DFT results

| Crystal | Space group | System | Theory | Result |
|---|---|---|---|---|
| SrVTeO6 | P-31c | - | HSE06 | computed band gap 3.05 eV |
| ZrFeCo | No. 74 | - | r2SCAN | 400–700 nm absorption cross section per volume of a sphere in water in the small-particle limit 12 μm²/μm³; 700–1350 nm absorption cross section per volume of a sphere in water in the small-particle limit 3.6 μm²/μm³ |
| Cs3HoEr2S6 | No. 12 | - | r²SCAN+rVV10 | VB1–VB2 splitting 0.00 eV |
| Ca2Pb4Te2Se3S | No. 47 | - | N12-SX | strong optical absorption onset E_onset at 10 μm⁻¹ 2.041 eV; reflectivity at 589 nm 40.44 %; refractive index n (λ = 589 nm) 4.414; imaginary refractive index (589 nm) 0.575; refractive index n (λ = 193 nm) 1.041; imaginary refractive index (193 nm) 2.069 |
| Ga5PAsSb3 | No. 160 | +1.6% biaxial strain parallel to (10-10) | PBEsol | lowest Γ-point phonon frequency excluding acoustic modes (imaginary reported as negative) 34.54 cm⁻¹ |
| EuCdGeS4 | No. 40 | - | r²SCAN+D3 | ΔE_f -1.16 eV per atom |
| Cd2Pb2Sb3P | No. 5 | at the lattice parameters of Cd2Ge2Sb3P | PBEsol | mean NN distance 2.761 Å; mean Pb-site bond distance (CN = 4) 3.042 Å |
| BaAg2In2 | No. 139 | - | r2SCAN | spectral width of the indefinite-permittivity range 0.00 eV; average interband ε₂ between 800 and 2500 nm 32 |